Simulation summary

Task: estimate the MS-B86bl result for MoIr$_2$Co [Amm2] (remark: other calculations of this phase find no net moment).
Answer: total spin moment 1.18 μB per formula unit

Q: What does r2SCAN+U give for ZnNi$_2$GeO$_5$ [C2/c]?
A: The net magnetic moment is 0.00 μB/formula unit.

Q: What does r²SCAN give for MgAs$_2$O$_6$ [P4$_2$/mnm]?
A: The net moment per formula unit is 0.00 μB.

Task: estimate the r²SCAN result for Sr$_2$CoSbO$_6$ [Cmc2$_1$].
Answer: magnetic moment per formula unit 0.00 μB

Task: estimate the r²SCAN result for Sr$_4$NiPdAg$_2$ [P$\bar{6}$m2].
Answer: total spin moment per formula unit 0.00 μB

Q: What does vdW-DF3-opt2 give for Cl2O [I41/amd]?
A: The net moment per formula unit is 0.00 μB.

Q: What does LAK give for Rb$_3$Na$_2$SiP$_3$ [Cmce]?
A: The net moment is 0.00 μB/formula unit.

Q: What does r²SCAN give for Ta5W3 [P4/mmm]?
A: The magnetic moment is 0.00 μB/formula unit.

Q: What does r²SCAN give for Zr$_2$CoCuGe$_2$ [Pmc2$_1$]?
A: The total spin moment per formula unit is 0.00 μB.

Q: What does r²SCAN give for La$_6$OsInPb [Immm]?
A: The total spin moment is 0.00 μB per formula unit.

Task: estimate the r²SCAN result for KSr$_4$P$_2$I$_3$ [R$\bar{3}$m].
Answer: net magnetic moment per formula unit 0.00 μB

Task: estimate the r²SCAN result for Ca3Pu2MoN6 [C2/m].
Answer: net moment 0.00 μB/formula unit

Task: estimate the r2SCAN+rVV10 result for MgMn$_5$Te$_8$ [P$\bar{3}$m1] (remark: the magnetic order is undecided).
Answer: total spin moment 4.74 μB per formula unit

Q: What does HSE06 give for Li$_{14}$Cd$_4$O$_9$ [C2/m]?
A: The magnetic moment is 0.00 μB per formula unit.

Task: estimate the r²SCAN result for BaAcPaTiO$_6$ [R3].
Answer: total spin moment per formula unit 2.0 μB

Task: estimate the r2SCAN+U result for SrMo$_2$O$_4$ [I4$_1$/amd].
Answer: total magnetic moment 0.00 μB per formula unit

Q: What does TM give for CoAg$_6$Al [P4/mmm]?
A: The total magnetic moment is 0.00 μB/formula unit.

Task: estimate the PBE+U result for PdCrAsO$_4$ [C2/c].
Answer: magnetic moment per formula unit 0.00 μB

Task: estimate the optB86b-vdW result for Ca3Cu2O4Cl2 [I4/mmm].
Answer: magnetic moment per formula unit 0.00 μB

Q: What does r²SCAN give for GaMo$_4$O$_6$ [P4/mbm]?
A: The total spin moment per formula unit is 0.00 μB.

Q: What does r2SCAN+U give for NiCr$_3$O$_6$ [R$\bar{3}$m] (remark: the magnetic order is undecided)?
A: The total magnetic moment is 6.0 μB per formula unit.

Task: estimate the r²SCAN result for KNaB2Te2O10 [Pna21].
Answer: net magnetic moment 0.00 μB/formula unit

Task: estimate the HSE06 result for Zn$_{15}$SnTa$_8$N$_{24}$ [P1].
Answer: net magnetic moment 0.00 μB/formula unit

Task: estimate the BEEF-vdW result for 1T-NiTe2 [P-3m1].
Answer: net magnetic moment 0.00 μB per formula unit